Calculated properties

crystal & symmetry & system & method & remark & result \\
\hline
Na₂LiCuBr₅ & Cmc2₁, no. 36 & - & r²SCAN+U+rVV10 & - & average partial charge on sodium by Bader partitioning 0.89 e; average partial charge on lithium by Bader partitioning 0.91 e; average partial charge on copper by Bader partitioning 0.76 e; average partial charge on bromine by Bader partitioning -0.69 e \\
EuDyCuS₃ & Pnma, no. 62 & - & DFT (r2SCAN) & 4f levels left out & calculated minimum direct band gap 0.16 eV \\
NbPtSi & Pnma & - & DFT (r2SCAN) & - & unscreened Drude plasma frequency ħω_p 2.88 eV; lowest bare plasma energy over all polarisations 2.61 eV; position of the lowest plasmon resonance 21.65 eV; percentage of solar radiation absorbed by an opaque slab 48 %; daylight transmission at 10 nm thickness 21 %; spectral width of the hyperbolic regime 0.00 eV \\
Ca3(PO4)2 & R-3m & (0001) surface, ending in Ca over 3 O & DFT (r2SCAN) & - & outward displacement of the outermost Ca atoms relative to the slab centre -0.18 Å \\
LaPdCu & P-6m2 & - & DFT (r2SCAN) & - & bulk modulus 82 GPa \\
Ca₂HfSnO₆ & P2₁/c, no. 14 & 600 K & DFT (r2SCAN) & - & lattice contribution to the thermal conductivity 3.1 W/m-K; κ_L (isotopically pure) 3.1 W/m-K; lattice thermal conductivity at a grain size of 100 nm 2.6 W/m-K; phonon thermal diffusivity 1.0 mm²/s; constant-volume heat capacity 3.10 MJ/(m³ K); heat-capacity-weighted phonon–phonon linewidth in per cent of frequency 4.7 \\
KSrBe₂(BO₃)₂F & P6₃/m, no. 176 & - & hybrid DFT (HSE06) & - & calculated minimum direct band gap 6.90 eV; calculated electronic band gap E_g with SOC included 6.74 eV \\
Fr₂VOF₄·H₂O & C2/c, no. 15 & - & hybrid DFT (HSE06) & - & calculated minimum direct band gap 4.15 eV; calculated electronic band gap E_g with SOC included 4.15 eV \\